First-principles data

At the r2SCAN+rVV10 level, C2H20GaNO14S2 (space group P21, #4) shows a H–O nearest-neighbor distance of 0.99 Å, a N–H nearest-neighbor distance of 1.03 Å, a H–C nearest-neighbor distance of 1.08 Å, an O–S nearest-neighbor distance of 1.47 Å and a Ga–O nearest-neighbor distance of 1.95 Å.
At the r²SCAN level, Mg3Rh2IrSn3 (space group P-62m) shows a Mg–Ir nearest-neighbor distance of 2.65 Å, a Mg–Rh nearest-neighbor distance of 2.73 Å and an Ir–Sn nearest-neighbor distance of 2.80 Å.
At the r²SCAN level, Mg8Bi (space group I4/mmm, #139) shows a Mg–Mg nearest-neighbor distance of 3.11 Å and a Mg–Bi nearest-neighbor distance of 3.23 Å.
According to r²SCAN, beta-Ni3Sb (space group Fm-3m, #225) has a Ni–Ni nearest-neighbor distance of 2.54 Å and a Ni–Sb nearest-neighbor distance of 2.54 Å.